DFT results

We ran r²SCAN+rVV10 on rhombohedral Ge2BiSbSe6 (space group R3, No. 146) and found that its directionally averaged hole effective mass (harmonic mean) is 0.390 mₑ and its energy of mixing ΔE_mix (reference states: GeBiSe3 and GeSbSe3, both in space group R-3) is 0.064 meV per atom.
We ran HSE06 on a sheet of V2CdCl6 (space group C2/m) (2 layers) (remark: not the ground state; doubtful) and found that its directionally averaged hole effective mass (harmonic mean) is 5.411 mₑ.
When tetragonal SrLiP (space group P4/nmm, No. 129) is calculated with r2SCAN, the directionally averaged hole effective mass (harmonic mean) is 0.373 mₑ.
We ran r2SCAN on In2PbMgCl6 (space group R-3) and found that its directionally averaged hole effective mass (harmonic mean) is 1.941 mₑ.
When monoclinic gallium antimonate (space group C2/m, No. 12) (+1.5% shear strain between [010] and [001]) is calculated with PBEsol (remark: doubtful), the directionally averaged hole effective mass (harmonic mean) is 6.050 mₑ.
We ran LDA (VWN) on 3R-molybdenum diselenide (+1% uniaxial strain along [0001]) and found that its directionally averaged hole effective mass (harmonic mean) is 1.048 mₑ. When MoSe2 (phase not stated) is measured, the hole mass is 0.75 m_e (monolayer, spin-resolved, heavier of two spin-split valence bands).
We ran OFR2 on orthorhombic ordered Ba0.5Ca0.5O2 (space group Cmmm, No. 65) (1 + 1 superlattice) and found that its directionally averaged hole effective mass (harmonic mean) is 2.391 mₑ.
We ran r2SCAN on tetragonal TiZr3Ca4O12 (space group P4/mmm, No. 123) (at 2 GPa) and found that its directionally averaged hole effective mass (harmonic mean) is 1.386 mₑ.
We ran PBEsol on triclinic TaLa2NaS5O (space group P1, No. 1) and found that its directionally averaged hole effective mass (harmonic mean) is 0.645 mₑ, its polycrystalline shear modulus in the Voigt-Reuss-Hill approximation is 21.36 GPa, its isotropic Young's modulus in the Voigt–Reuss–Hill (VRH) scheme is 55.50 GPa, its highest Gamma-point phonon wavenumber of the calculated cell is 559.3 cm-1, its VRH Poisson's ratio is 0.299 and its polycrystalline longitudinal sound velocity is 3.843 km/s.
When SrCaS2O8 (space group R-3) (+0.8% uniaxial strain along [0001]) is calculated with PBEsol, the directionally averaged hole effective mass (harmonic mean) is 2.660 mₑ, the strain energy per atom is 0.034 meV per atom and the uniaxial stress (tension positive) is 0.367 GPa.
We ran r2SCAN on rhombohedral SrB2PtO6 (space group R-3, No. 148) (-3.6% biaxial strain in the (0001) plane) and found that its directionally averaged hole effective mass (harmonic mean) is 2.416 mₑ and its ⟨σ∥⟩ (tension positive) is -8.359 GPa.
When HIrS2 (space group Pmn21) is calculated with optB88-vdW, the directionally averaged hole effective mass (harmonic mean) is 0.273 mₑ.
When Tl2ThSnS4 (space group P2/m) is calculated with PBEsol (remark: doubtful), the directionally averaged hole effective mass (harmonic mean) is 0.284 mₑ.
We ran HSE06 on monoclinic Cd3PbSe2Te2 (space group Cm, No. 8) and found that its directionally averaged hole effective mass (harmonic mean) is 0.648 mₑ.
We ran MS-PBEl on orthorhombic calcium metaborate (space group Cccm, No. 66) (remark: doubtful) and found that its directionally averaged hole effective mass (harmonic mean) is 1.444 mₑ.
When C4H5IN2O (space group P-1) is calculated with N12, the directionally averaged hole effective mass (harmonic mean) is 3.200 mₑ.